DFT results

When a-Cu63Ti14Ni7N16 is calculated with r²SCAN (remark: a learned potential made the glass; the alloy has partly unmixed; some cells are partly ordered), the electronic density of states at the Fermi energy is 0.36 per eV per atom and the Sommerfeld constant from the bare density of states is 1.03 ×10⁻⁴ k_B/K per atom. When amorphous La44Ti26Ca24W6 alloy is calculated with r²SCAN (remark: a learned potential made the glass; the alloy has partly unmixed), the electronic density of states at the Fermi energy is 1.2 per eV per atom and the Sommerfeld constant from the bare density of states is 3.5 ×10⁻⁴ k_B/K per atom. When amorphous Ni61Ta29Si10 alloy is calculated with r²SCAN (remark: a learned potential made the glass), the electronic density of states at the Fermi energy is 0.69 per eV per atom and the Sommerfeld constant from the bare density of states is 1.9 ×10⁻⁴ k_B/K per atom. When BiSm2HO (No. 119) is calculated with r²SCAN (remark: 4f levels left out), the DOS at EF is 0.13 per eV per atom, the Sommerfeld constant without mass enhancement is 1.50 mJ/(mol K²), the density ρ is 8.86 g/cm3 and the N(EF) including spin-orbit coupling is 0.11 per eV per atom. When amorphous Ta76Mo19Ni5 alloy is calculated with r²SCAN (remark: a learned potential made the glass; some cells are partly ordered), the electronic density of states at the Fermi energy is 0.83 per eV per atom and the Sommerfeld constant from the bare density of states is 2.3 ×10⁻⁴ k_B/K per atom. We ran r²SCAN on amorphous W90Si10 alloy (remark: a learned potential made the glass; some cells are partly ordered) and found that its electronic density of states at the Fermi energy is 0.60 per eV per atom and its Sommerfeld constant from the bare density of states is 1.7 ×10⁻⁴ k_B/K per atom. We ran r²SCAN on Tb5Sm2Nd (No. 55) and found that its DOS at EF is 1.27 per eV per atom, its Sommerfeld constant without mass enhancement is 23.92 mJ/(mol K²) and its density ρ is 7.84 g/cm3. We ran r2SCAN+U on SrW4O12 (Im-3m) and found that its DOS at EF is 0.17 per eV per atom, its Sommerfeld constant without mass enhancement is 6.6 mJ/(mol K²), its density ρ is 7.41 g/cm3 and its N(EF) including spin-orbit coupling is 0.16 per eV per atom. We ran r²SCAN on amorphous Cu57Y43 alloy (remark: a learned potential made the glass) and found that its electronic density of states at the Fermi energy is 0.74 per eV per atom and its Sommerfeld constant from the bare density of states is 2.0 ×10⁻⁴ k_B/K per atom. When NiSm3Si2 (No. 62) is calculated with r²SCAN, the DOS at EF is 0.40 per eV per atom, the Sommerfeld constant without mass enhancement is 5.70 mJ/(mol K²), the density ρ is 6.76 g/cm3 and the μ_net without 4f moments is 0.95 μB per formula unit. When amorphous Cu64Ti13P23 alloy is calculated with r²SCAN (remark: a learned potential made the glass; the alloy has partly unmixed), the electronic density of states at the Fermi energy is 0.35 per eV per atom and the Sommerfeld constant from the bare density of states is 1.00 ×10⁻⁴ k_B/K per atom. We ran r²SCAN on CsCl-type TlSm (remark: 4f levels left out) and found that its DOS at EF is 0.61 per eV per atom, its Sommerfeld constant without mass enhancement is 2.90 mJ/(mol K²), its density ρ is 10.44 g/cm3 and its N(EF) including spin-orbit coupling is 0.61 per eV per atom. We ran r²SCAN on amorphous Ni44Pt31B18P7 alloy (remark: a learned potential made the glass) and found that its electronic density of states at the Fermi energy is 0.57 per eV per atom and its Sommerfeld constant from the bare density of states is 1.6 ×10⁻⁴ k_B/K per atom. We ran r2SCAN+U on Ce3LiNa4O8 (No. 166) and found that its DOS at EF is 0.51 per eV per atom, its Sommerfeld constant without mass enhancement is 19.2 mJ/(mol K²) and its density ρ is 4.71 g/cm3. We ran r²SCAN on amorphous Zr66Si34 alloy (remark: a learned potential made the glass) and found that its electronic density of states at the Fermi energy is 0.74 per eV per atom and its Sommerfeld constant from the bare density of states is 2.0 ×10⁻⁴ k_B/K per atom. We ran r²SCAN on amorphous Ti45Ta23B32 alloy (remark: a learned potential made the glass) and found that its electronic density of states at the Fermi energy is 0.71 per eV per atom and its Sommerfeld constant from the bare density of states is 2.0 ×10⁻⁴ k_B/K per atom.